Q: What does DFT-LDA give for monoclinic BiSb3S6 (Cm)?
A: The unit-cell volume is 476.4 Å³, the number of formula units Z is 2 and the volume per atom is 23.82 Å³.

Q: What does r²SCAN give for rhombohedral MnSn(BO3)2 (R-3)?
A: The unit-cell volume (hexagonal axes) is 302.7 Å³ and the number of formula units Z is 3.

Task: estimate the GGA-PBEsol result for monoclinic Cd2ZnTe3 (C2).
Answer: unit cell volume 766.5 Å³, number of atoms in the cell 24 and volume per atom 31.94 Å³

Task: estimate the HSE result for LaWN3 (Pca21).
Answer: unit cell volume 512.4 Å³, number of formula units Z 8 and volume per atom 12.81 Å³

Task: estimate the PET-MAD-S 1.6+D3(BJ) (machine-learned potential) result for Cd3Hg2Zn3S8 (P3m1).
Answer: unit cell volume 366.6 Å³ and number of formula units Z 1

Q: What does GGA-PBE give for tetragonal LuCu2Si2 (I4/mmm)?
A: The unit cell volume is 154.8 Å³, the number of atoms in the cell is 10 and the volume per atom is 15.48 Å³.

Task: estimate the GGA-PBEsol result for orthorhombic Ag2GaBSe4 (Ama2).
Answer: unit cell volume 696.6 Å³ and number of formula units Z 4

Task: estimate the HSE result for monoclinic Ba2AlSiP (P2_1/m).
Answer: cell volume V 324.9 Å³, number of formula units Z 2 and volume per atom 32.49 Å³

Task: estimate the GGA-PBEsol result for monoclinic Nb5W (C2/m).
Answer: conventional cell volume (Z = 2) 205.7 Å³

Task: estimate the GGA-PBE result for trigonal In2NP (P3m1).
Answer: unit-cell volume 83.96 Å³ and number of atoms in the cell 4

Task: estimate the GFN1-xTB (tight binding) result for 2H-WSe2 (remark: doubtful: it relaxed to a cell whose proportions differ from the given one's by over 8%).
Answer: volume of the conventional unit cell 113.1 Å³, number of atoms in the cell 6 and volume per atom 18.85 Å³

Q: What does EAM (force field) give for η2-AlCu?
A: The unit-cell volume (20 atoms) is 268.8 Å³ and the volume per atom is 13.44 Å³.

Q: What does MACE-MPA-0 (machine-learned potential) give for ScLuAl2O6 (I-42m)?
A: The unit cell volume (Z = 2) is 194.8 Å³ and the volume per atom is 9.738 Å³.

Q: What does r²SCAN give for orthorhombic SrCaIrPtSn4 (Amm2)?
A: The unit cell volume is 378.3 Å³ and the number of atoms in the cell is 16.

Q: What does r²SCAN give for rhombohedral AgInTe2 (R3m)?
A: The volume of the conventional unit cell (hexagonal axes, 12 atoms) is 411.0 Å³.

Task: estimate the GGA-PBE result for marcasite-type RuP2.
Answer: unit cell volume (Z = 2) 88.26 Å³